monoclinic iron(III) vanadate (P2₁, No. 4)
functional: r2SCAN+U
mass density: 4.65 g/cm3
experiment: FeVO4 (P-1): density = 3.68 g/cm³

tetragonal CrSeO₆ (P4/mmm, No. 123)
functional: r2SCAN
mass density: 4.102 g/cm3
average nearest-neighbor distance: 1.782 Å
unit-cell parameter a: 3.581 Å
c-axis length: 7.163 Å
average nearest-neighbor distance at the 6-coordinate Se site: 1.783 Å

hexagonal pentavanadium trisilicide
functional: r2SCAN
mass density: 5.36 g/cm3
experiment: density = 5.27 g/cm³ (hexagonal, Mn5Si3 type, phase marked (C) in the table)

triclinic KH₂C₁₀O₈S₄ (P1̄, No. 2)
functional: r2SCAN
mass density: 2.00 g/cm3

rhombohedral Sr₃ScMoO₆ (R3̄c, No. 167)
functional: r2SCAN
mass density: 5.35 g/cm3
decomposition energy (negative if stable): 60 meV atom⁻¹
cohesive energy E_c: 5.88 eV per atom

orthorhombic Ti₂Fe₂Zn (Immm, No. 71)
functional: r2SCAN
mass density: 6.34 g/cm3

cubic NaMg₆InO₈ (Fm3̄m, No. 225)
functional: r2SCANh
mass density: 4.28 g/cm3
decomposition energy (negative if stable): 78 meV atom⁻¹

monoclinic Cu₂Mg₃MnV₄O₁₆ (C2/m, No. 12)
functional: r2SCAN+U
mass density: 4.10 g/cm3
decomposition energy (negative if stable): 35 meV atom⁻¹

orthorhombic Na₂SnBr₄ (Cmmm, No. 65)
functional: r2SCAN+rVV10
mass density: 3.85 g/cm3
decomposition energy (negative if stable): 26 meV atom⁻¹
cohesive energy E_c: 3.03 eV per atom

triclinic BiCuNi₂O₆ (P1̄, No. 2)
functional: r2SCAN+U+rVV10
mass density: 7.84 g/cm3
decomposition energy (negative if stable): 77 meV atom⁻¹

tetragonal SrPt₂Sn₂ (P4/nmm, No. 129)
functional: r2SCAN
mass density: 10.2 g/cm3

rhombohedral As₈Te₃ (R3̄m, No. 166)
functional: r2SCAN
mass density: 5.80 g/cm3
cohesive energy E_c: 2.65 eV per atom
D(E_F): 0.09 per eV per atom

monoclinic TaW₂Ti₄Cu₂ (C2/m, No. 12)
functional: r2SCAN
mass density: 10.30 g/cm3
average nearest-neighbor distance: 2.651 Å
unit-cell parameter a: 13.09 Å
length of lattice vector b: 4.283 Å
c-axis length: 5.393 Å
conventional unit-cell parameter β: 112.3 deg

rhombohedral Pd₄Bi₄Te₃Se (R3, No. 146)
functional: r2SCAN
mass density: 9.617 g/cm3
average nearest-neighbor distance: 2.748 Å
unit-cell parameter a: 9.437 Å
c-axis length: 11.57 Å
avg. distance from Se to its 4 NNs: 2.743 Å
avg. distance from Te to its 4 NNs: 2.800 Å

trigonal PtThSe₂ (P3m1, No. 156)
functional: rev-vdW-DF2
mass density: 9.51 g/cm3
decomposition energy (negative if stable): 234 meV atom⁻¹

tetragonal DyNiCuSi₂ (P4/nmm, No. 129)
functional: r2SCAN
mass density: 7.51 g/cm3
decomposition energy (negative if stable): -3 meV atom⁻¹
D(E_F): 0.37 per eV per atom

tetragonal LaPdCuSn₂ (P4/nmm, No. 129)
functional: r2SCAN
mass density: 8.19 g/cm3

monoclinic KLiRa₇Ni₇C₁₆ (Pm, No. 6)
functional: r2SCAN
mass density: 5.21 g/cm3
decomposition energy (negative if stable): 43 meV atom⁻¹
cohesive energy E_c: 5.24 eV per atom

α-zirconium
functional: r2SCAN
mass density: 6.45 g/cm3
cohesive energy E_c: 5.68 eV per atom
D(E_F): 0.764 per eV per atom
experiment: density = 6.51 g/cm³ (hcp, 293 K), cohesive energy = 6.31 eV per atom (sublimation energy)

rhombohedral NaMgIrH₆ (R3̄m, No. 166)
functional: r2SCAN
mass density: 5.04 g/cm3
decomposition energy (negative if stable): 5 meV atom⁻¹
cohesive energy E_c: 3.13 eV per atom

rhombohedral Mg₂In₃CrS₈ (R3̄m, No. 166)
functional: r2SCAN
mass density: 3.86 g/cm3
decomposition energy (negative if stable): 18 meV atom⁻¹
cohesive energy E_c: 3.77 eV per atom

orthorhombic Ba₃Sr₂Au (Immm, No. 71)
functional: r2SCAN
mass density: 3.89 g/cm3

hexagonal VMnCo₆ (P6̄m2, No. 187)
functional: PBEsol
mass density: 9.399 g/cm3
average nearest-neighbor distance: 2.403 Å
unit-cell parameter a: 4.893 Å
c-axis length: 3.915 Å
average nearest-neighbor distance at the 12-coordinate Mn site: 2.427 Å

tetragonal AlCrTaO₆ (P4₂nm, No. 102)
functional: r2SCAN+U
mass density: 6.56 g/cm3

tetragonal FeCo₂Ga (P4/mmm, No. 123)
functional: PBEsol
mass density: 9.010 g/cm3
average nearest-neighbor distance: 2.443 Å
unit-cell parameter a: 3.943 Å
c-axis length: 2.885 Å
average nearest-neighbor distance at the 12-coordinate Co site: 2.558 Å

amorphous Hf33Al25La23Ti19 oxide
functional: r2SCAN+rVV10
remark: a learned potential made the glass
ρ: 6.26 g/cm3

ScTaMn4 (F-43m)
functional: LDA
mass density: 9.77 g/cm3
decomposition energy (negative if stable): 15 meV atom⁻¹
D(E_F): 1.25 per eV per atom

amorphous P5Se95
functional: r2SCAN+rVV10
remark: a learned potential made the glass
ρ: 4.140 g/cm3
modulus of elasticity in tension: 12.237 GPa
average CN: 2.050
average bond distance: 2.345 Å
ΔE_form: 0.084 eV per atom

RbKTiCl6 (I-4)
functional: r2SCAN
mass density: 2.623 g/cm3
average nearest-neighbor distance: 2.603 Å
unit-cell parameter a: 7.012 Å
c-axis length: 9.918 Å
average nearest-neighbor distance at the 6-coordinate Ti site: 2.349 Å

glassy Si₂₀Ge₈Te₇₂
functional: a learned potential
ρ: 4.692 g/cm3
total atomic number density: 27.355 atoms/nm³
mean coordination number (MCN): 2.615

tetragonal MnFeRu₄SnSb (P4/mmm, No. 123)
functional: r2SCAN
mass density: 10.57 g/cm3
decomposition energy (negative if stable): 1 meV atom⁻¹
cohesive energy E_c: 5.03 eV per atom
D(E_F): 0.55 per eV per atom

Ta36AuSi17C18 (R3m)
functional: r2SCAN
mass density: 12.39 g/cm3
decomposition energy (negative if stable): 82 meV atom⁻¹
cohesive energy E_c: 7.59 eV per atom
D(E_F): 0.30 per eV per atom